| compound | space group | method | result |
|---|---|---|---|
| Cs2CoSe2F | P-3m1 | r²SCAN | unit cell volume (6 atoms) 146.5 Å³ |
| Ag3Cu | I4/mmm | LDA | volume of the unit cell 118.9 Å³; number of formula units Z 2 |
| MnH2Cl4 | #12 | r²SCAN+U+rVV10 | unit cell volume 276.5 Å³; number of atoms in the cell 14; volume per atom 19.75 Å³ |
| NaCl-type GaTe | - | LDA | unit cell volume 195.2 Å³; number of formula units Z 4 |
| B2 VRu | - | HISS | cell volume 25.97 Å³; number of atoms in the cell 2 |
| HfTiSi4C6 | #8 | r²SCAN | unit-cell volume 279.3 Å³; number of formula units Z 2; volume per atom 11.64 Å³ |
| CsAgCl3 | Pm-3m | r²SCAN+rVV10 | cell volume 132.8 Å³; number of formula units Z 1; volume per atom 26.55 Å³ |
| Ba2Ge2H | #59 | r²SCAN+rVV10 | unit cell volume 275.0 Å³; number of formula units Z 2 |
| LiBS2 | #122 | PBEsol | cell volume (16 atoms) 231.5 Å³ |
| B2 MgLa | - | MACE-MPA-0 (machine-learned potential) | unit-cell volume (Z = 1) 62.32 Å³ |
| Ce3Al2Si4 | #38 | PBE | volume of the conventional unit cell 376.7 Å³; number of atoms in the cell 18 |
| GeSnSTe | #123 | PBE | unit cell volume 106.1 Å³; number of formula units Z 1; volume per atom 26.53 Å³ |
| GaSiAsSe | #187 | HSE06+D3 | unit-cell volume (8 atoms) 180.6 Å³; volume per atom 22.58 Å³ |
| In2Ga2AsP3 | #6 | SOGGA | unit cell volume (8 atoms) 183.9 Å³; volume per atom 22.99 Å³ |
| CsNa2YCl6 | #146 | HISS | unit cell volume (hexagonal axes, Z = 3) 903.7 Å³ |
| MoW3Co8 | P-4m2 | SevenNet-l3i5 (machine-learned potential) | conventional cell volume 145.5 Å³; number of formula units Z 1 |
| TiPd3Al | #63 | r²SCAN | unit cell volume 296.8 Å³; number of formula units Z 4 |
| Li5Ca3Ag2 | P4/mbm | r²SCAN | conventional cell volume (Z = 2) 498.0 Å³; volume per atom 24.90 Å³ |
| RaPdH2 | P3121 | r²SCAN | conventional cell volume 211.3 Å³; number of formula units Z 3 |
| MnSc2S2Se2 | #1 | HSE06 | conventional cell volume 194.7 Å³; number of atoms in the cell 7 |
| V4NbSi4 | #87 | r²SCAN | conventional cell volume 254.1 Å³; number of atoms in the cell 18 |
| MgZnS2 | Pmc21 | PBEsol | cell volume V (8 atoms) 167.0 Å³ |
| CoFe7 | Fm-3m | r²SCAN | cell volume (Z = 4) 381.8 Å³; volume per atom 11.93 Å³ |
| Mg11La5Co6 | Cmmm | PBE | unit-cell volume (44 atoms) 971.5 Å³ |
| BaPbZr2O6 | #123 | PBEsol | unit cell volume (10 atoms) 144.7 Å³; volume per atom 14.47 Å³ |
| NbTi2C2 | #166 | SG4 | volume of the unit cell (hexagonal axes, Z = 3) 182.0 Å³ |
| Ta4ZnGeC2 | P-6m2 | PET-OMAD-S (machine-learned potential) | volume of the unit cell (Z = 1) 111.4 Å³ |
| SrCd4O5 | C2/m | PBEsol | unit cell volume 274.3 Å³; number of formula units Z 2 |
| α-Hf | - | r²SCAN | unit cell volume (2 atoms) 44.48 Å³ |
| TbVO4 | I41/amd | SCAN | volume of the conventional unit cell 318.2 Å³; number of formula units Z 4; volume per atom 13.26 Å³ |
| Er2Mn2Rh3C4 | #69 | PBE | unit cell volume (Z = 4) 530.2 Å³ |
| HfZrSi2O8 | #21 | r²SCAN | conventional cell volume 271.1 Å³; number of atoms in the cell 24 |